First-principles data

formula	symmetry	system	functional	remark	result	experiment
tetragonal AgCu2SiS4	I-42m, No. 121	-	r²SCAN	-	DOS near E_F (about ±0.2 eV) 0.760 states/eV per atom	-
orthorhombic Ti2Ir7	Fmmm, No. 69	-	DFT-LDA	-	DOS near E_F (about ±0.2 eV) 1.061 states/eV per atom	-
orthorhombic WRu2Cu	Pmmm, No. 47	-	SOGGA11	-	DOS near E_F (about ±0.2 eV) 0.589 states/eV per atom; mean Fermi speed 3.452 10⁵ m/s; orientationally averaged unscreened plasma frequency 4.085 eV; product of resistivity and electron mean free path, averaged over directions 13.66 10⁻¹⁶ Ω m²	-
Ca2Co2CuO5	Amm2	-	v2-sregTM	doubtful	DOS near E_F (about ±0.2 eV) 0.435 states/eV per atom; near-E_F spin polarization -47.50 %	-
trigonal Ti3MoAl2	P-3m1, No. 164	uniaxial [0001] strain of +1.5%	r²SCAN	doubtful: the average over energy may be far from the value at the Fermi level itself, and can even change the other way	DOS near E_F (about ±0.2 eV) 0.411 states/eV per atom	-
rhombohedral AgGaSSe	R3m, No. 160	-	rVV10	-	DOS near E_F (about ±0.2 eV) 0.569 states/eV per atom	-
tetragonal Ta3W2Co	P4/mmm, No. 123	-	HSE	-	DOS near E_F (about ±0.2 eV) 0.554 states/eV per atom	-
HfCoNiSi3	R3m	+1.5% biaxial strain in the (0001) plane	r2SCAN-L	-	DOS near E_F (about ±0.2 eV) 0.348 states/eV per atom	-
orthorhombic Sr2Ag	Pnnm, No. 58	-	vdW-DF-C09	-	DOS near E_F (about ±0.2 eV) 0.600 states/eV per atom	-
tetragonal MnSnAl	P42/mmc, No. 131	in the MnGaAl lattice	HSE12s	-	DOS near E_F (about ±0.2 eV) 0.315 states/eV per atom; near-E_F spin polarization 6.17 %; largest local spin magnetic moment μ_spin 3.954 μ_B	-
tetragonal MoRu4Al3	P4/mmm, No. 123	-	DFT-LDA	-	DOS near E_F (about ±0.2 eV) 0.429 states/eV per atom	-
tetragonal LaCoBN	P4/nmm, No. 129	-	DFT-LDA	doubtful: the average over energy may be far from the value at the Fermi level itself, and can even change the other way	DOS near E_F (about ±0.2 eV) 0.270 states/eV per atom	-
cubic Fe	Fm-3m, No. 225	sheared by +3.6% between the [001] and [110] axes	DFT-LDA	-	DOS near E_F (about ±0.2 eV) 1.530 states/eV per atom; mean Fermi speed 3.926 10⁵ m/s; largest local spin magnetic moment μ_spin 0.000 μ_B; strain-induced change in total energy 10.36 meV atom⁻¹; shear stress 9.562 GPa	unstrained Fe (γ, Fm-3m): ordered moment = 0.7 μB (for Fe, neutron diffraction)
Ni2Ge	P63/mmc	+1% biaxial strain in the (11-20) plane	r²SCAN	-	DOS near E_F (about ±0.2 eV) 0.594 states/eV per atom; strain-induced change in total energy 1.749 meV atom⁻¹; average in-plane stress (σ_xx + σ_yy)/2 (tensile > 0) 2.178 GPa	-
orthorhombic Ti3MoRu4	Pmmm, No. 47	-	r²SCAN	-	DOS near E_F (about ±0.2 eV) 0.746 states/eV per atom	-
Ta5V4Co	P4/mmm	on the lattice of Ta5Mn4Co	OFR2	-	DOS near E_F (about ±0.2 eV) 1.193 states/eV per atom	-
Ge2Ga2S5	P-3m1	-	HSE	-	DOS near E_F (about ±0.2 eV) 0.051 states/eV per atom	-
tetragonal CaTi2Pt2	I4/mmm, No. 139	in the CaZr2Pt2 lattice	LDA (VWN)	-	DOS near E_F (about ±0.2 eV) 0.724 states/eV per atom	-
tetragonal Ba2FeTaO6	P4/mmm, No. 123	-	GAM	not the ground state	DOS near E_F (about ±0.2 eV) 0.184 states/eV per atom; near-E_F spin polarization -71.99 %; largest local spin magnetic moment μ_spin 3.847 μ_B	-
tetragonal Au4Ag3Al	P4/mmm, No. 123	(110) surface plane, film thickness 8.4 Å	r²SCAN	-	DOS near E_F (about ±0.2 eV) 0.266 states/eV per atom	-
monoclinic PdTe5	C2/m, No. 12	-	GGA-PBEsol	doubtful: it relaxed to a cell whose proportions differ from the given one's by over 8%	DOS near E_F (about ±0.2 eV) 0.286 states/eV per atom	-
cubic Re3Si	Pm-3n, No. 223	-	r2SCAN+SOC	-	DOS near E_F (about ±0.2 eV) 0.856 states/eV per atom	-
CaMnSn	P4/nmm	on the lattice of CaRhSn	HSE	-	DOS near E_F (about ±0.2 eV) 0.260 states/eV per atom; near-E_F spin polarization -39.35 %; largest local spin magnetic moment μ_spin 4.469 μ_B	-
Gd2Co2B3C	P1	at 3 GPa	HSEsol	-	DOS near E_F (about ±0.2 eV) 0.270 states/eV per atom; near-E_F spin polarization 8.34 %; largest local spin magnetic moment μ_spin 7.023 μ_B	-
tetragonal DyIrSi3	I4mm, No. 107	uniaxial [100] strain of -1%	r²SCAN	doubtful: the cells may be in different spin or electronic states, so their differences needn't come from the stated change	DOS near E_F (about ±0.2 eV) 0.770 states/eV per atom; near-E_F spin polarization -69.55 %; largest local spin magnetic moment μ_spin 4.570 μ_B; strain-induced change in total energy -5.976 meV atom⁻¹; uniaxial tensile stress (negative in compression) -1.942 GPa	unstrained DyIrSi3 (I4mm): ordered moment = 8.7 μB (for Dy, average moment, incommensurate modulated structure, 161Dy Mossbauer)
tetragonal GePbC	I-4m2, No. 119	-	LAK	-	DOS near E_F (about ±0.2 eV) 0.541 states/eV per atom	-
orthorhombic BaLaIr2Ge6	Amm2, No. 38	-	r²SCAN	-	DOS near E_F (about ±0.2 eV) 0.311 states/eV per atom; Hill-averaged shear modulus G_H 55.43 GPa; E_VRH 140.6 GPa; Poisson's ratio (Voigt–Reuss–Hill average) 0.268; polycrystalline longitudinal sound velocity 4.446 km/s; v_t (polycrystal) 2.503 km/s	-
tetragonal HfNb2VC4	P4/mmm, No. 123	-	DFT-LDA	-	DOS near E_F (about ±0.2 eV) 0.435 states/eV per atom	-
cubic PdAu	Pm-3m, No. 221	-	WC	-	DOS near E_F (about ±0.2 eV) 0.743 states/eV per atom; mean Fermi speed 4.343 10⁵ m/s	-
WMnAl	I4mm	on the lattice of CrMnAl	HSE	-	DOS near E_F (about ±0.2 eV) 0.313 states/eV per atom; mean Fermi speed 4.568 10⁵ m/s	-
monoclinic ordered Ge1.5Si0.5C	Cm, No. 8	P = 5 GPa	r²SCAN	-	DOS near E_F (about ±0.2 eV) 0.060 states/eV per atom	-
MoCr8	I4/mmm	(101) surface, 10.8 Å film	HSE	-	DOS near E_F (about ±0.2 eV) 0.514 states/eV per atom	-